DFT results

When LiFe5O8 (P4332) is calculated with r2SCAN+U, the phonon free energy Fph(50 K) is 68 meV/atom, the phonon free energy Fph(100 K) is 68 meV/atom, the phonon free energy Fph(200 K) is 61 meV/atom, the phonon free energy Fph(298 K) is 47 meV/atom, the phonon free energy Fph(600 K) is -31 meV/atom and the phonon free energy Fph(1000 K) is -190 meV/atom. When barium strontium sulfide (BaSr2S3) (Immm) is calculated with r2SCAN+rVV10, the phonon free energy Fph(50 K) is 28 meV/atom, the phonon free energy Fph(100 K) is 23 meV/atom, the phonon free energy Fph(200 K) is 3 meV/atom, the phonon free energy Fph(298 K) is -29 meV/atom, the phonon free energy Fph(600 K) is -170 meV/atom and the phonon free energy Fph(1000 K) is -416 meV/atom. When Ba2InNbO6 (Fm-3m) is calculated with DFT (r2SCAN), the phonon free energy Fph(50 K) is 54 meV/atom, the phonon free energy Fph(100 K) is 51 meV/atom, the phonon free energy Fph(200 K) is 38 meV/atom, the phonon free energy Fph(298 K) is 17 meV/atom, the phonon free energy Fph(600 K) is -87 meV/atom and the phonon free energy Fph(1000 K) is -282 meV/atom. We ran r2SCAN+rVV10 on the Rb-Au-Bi compound Rb2AuBi (Cmcm) and found that its phonon free energy Fph(50 K) is 9 meV/atom, its phonon free energy Fph(100 K) is -4 meV/atom, its phonon free energy Fph(200 K) is -46 meV/atom, its phonon free energy Fph(298 K) is -100 meV/atom, its phonon free energy Fph(600 K) is -310 meV/atom and its phonon free energy Fph(1000 K) is -648 meV/atom. When In6TeO12 (R-3) is calculated with DFT (r2SCAN), the phonon free energy Fph(50 K) is 64 meV/atom, the phonon free energy Fph(100 K) is 62 meV/atom, the phonon free energy Fph(200 K) is 53 meV/atom, the phonon free energy Fph(298 K) is 35 meV/atom, the phonon free energy Fph(600 K) is -54 meV/atom and the phonon free energy Fph(1000 K) is -229 meV/atom. We ran DFT (r2SCAN) on Y2(SO4)3 (R-3c) and found that its phonon free energy Fph(50 K) is 92 meV/atom, its phonon free energy Fph(100 K) is 89 meV/atom, its phonon free energy Fph(200 K) is 78 meV/atom, its phonon free energy Fph(298 K) is 60 meV/atom, its phonon free energy Fph(600 K) is -26 meV/atom and its phonon free energy Fph(1000 K) is -191 meV/atom. When wurtzite BP (P6_3mc) is calculated with DFT (r2SCAN), the phonon free energy Fph(50 K) is 102 meV/atom, the phonon free energy Fph(100 K) is 102 meV/atom, the phonon free energy Fph(200 K) is 99 meV/atom, the phonon free energy Fph(298 K) is 92 meV/atom, the phonon free energy Fph(600 K) is 41 meV/atom and the phonon free energy Fph(1000 K) is -78 meV/atom. When BiGaSeO6 (P-31c) is calculated with DFT (r2SCAN), the phonon free energy Fph(50 K) is 70 meV/atom, the phonon free energy Fph(100 K) is 68 meV/atom, the phonon free energy Fph(200 K) is 59 meV/atom, the phonon free energy Fph(298 K) is 42 meV/atom, the phonon free energy Fph(600 K) is -43 meV/atom and the phonon free energy Fph(1000 K) is -210 meV/atom. We ran DFT (r2SCAN) on YWN3 (Pm) and found that its phonon free energy Fph(50 K) is 73 meV/atom, its phonon free energy Fph(100 K) is 72 meV/atom, its phonon free energy Fph(200 K) is 63 meV/atom, its phonon free energy Fph(298 K) is 47 meV/atom, its phonon free energy Fph(600 K) is -37 meV/atom and its phonon free energy Fph(1000 K) is -202 meV/atom.